Calculated properties

Fe3PdPt6 (P21/m) was studied in r²SCAN, where its electronic DOS at the Fermi energy equals 0.64 per eV per atom. Within r²SCAN, Sc2Ni5GaB2 (#127) is found to have an electronic DOS at the Fermi energy of 0.66 per eV per atom. Within r²SCAN, PdPt4B (#15) is found to have an electronic DOS at the Fermi energy of 0.67 per eV per atom. NiCuZn4 (#12) was studied in r²SCAN, where its electronic DOS at the Fermi energy equals 0.27 per eV per atom. Y8C3NSe3 (#166) was studied in r²SCAN, where its electronic DOS at the Fermi energy equals 0.25 per eV per atom. Within r²SCAN, Y4N3 (#221) is found to have an electronic DOS at the Fermi energy of 0.36 per eV per atom. Within r²SCAN, Fe5GaP (#123) is found to have an electronic DOS at the Fermi energy of 0.52 per eV per atom. Sr2LaNi9 (#166) was studied in r²SCAN, where its electronic DOS at the Fermi energy equals 0.61 per eV per atom.